First-principles data

r2SCAN+rVV10 predicts that a Cu_Mg center (13-fold site) in Sn2CoMg6 in P-62m (site fraction 1/18) has a ΔE_sub of 0.79 eV.

HSE06 predicts that a Sb_Si center (site 2 of 3) in SnGe12Si3 in P3m1 (site fraction 1/9) has a ΔE_sub of 0.81 eV.

PBEsol predicts that Cl substituting for As in wurtzite GaAs in P63mc (1 in 24) (remark: doubtful) has a ΔE_sub of 1.28 eV.

PBEsol predicts that Ni substituting for Pt (12-fold site) in CaPt7Bi2P2 in I4/mmm (1 in 14) has a ΔE_sub of 0.98 eV.

r2SCAN+SOC gives a S_As center in rock salt indium(III) arsenide (site fraction 1/16) a ΔE_sub of -1.41 eV.

r²SCAN predicts that a Ta_Zr center in cubic Laves phase Mo2Zr (site fraction 1/8) has a ΔE_sub of 0.50 eV.

r²SCAN predicts that Br substituting for O (2-fold site) in ZnMoO4 in P2/c (1 in 16) (remark: doubtful: it relaxed to a cell whose proportions differ from the given one's by over 8%) has a ΔE_sub of 2.88 eV.

HSE06 gives a Sb_Ge center (site 2 of 3) in Nb3Ti3Ge4 in C2 (site fraction 1/12) a ΔE_sub of 1.30 eV.

LDA gives a Pb_In center (site 2 of 2) in Al3In4Sb7 in Imm2 (site fraction 1/8) a ΔE_sub of 0.90 eV.

SOGGA gives a Ge_P center (site 4 of 4) in Ga6InP7 in P1 (site fraction 1/21) (remark: doubtful: it includes the strain energy of another functional's geometry) a ΔE_sub of 1.54 eV.

LDA predicts that a P_Te center (site 1 of 2) in Sn5Te6 in C2/m (site fraction 1/18) (remark: doubtful: it includes the strain energy of another functional's geometry) has a ΔE_sub of 0.90 eV.

PBEsol predicts that a N_O center in Zn2CdMgO4 in I-4 (site fraction 1/16) has a ΔE_sub of 4.78 eV.

r²SCAN predicts that a Bi_As center in Sc2AsSb in P4/mmm (site fraction 1/8) has a ΔE_sub of 1.21 eV.

HSE06 predicts that a Mg_Ti center in TiLa3Sb5 in P63/mcm (site fraction 1/4) has a ΔE_sub of 1.04 eV.

PBEsol predicts that an Ag_Ir center in CuIr2Mg3 in C2/m (site fraction 1/8) has a ΔE_sub of 0.08 eV.

PBEsol gives a Br_Te center (6-fold site) in CuYBaTe3 in Cmcm (site fraction 1/18) a ΔE_sub of -0.36 eV.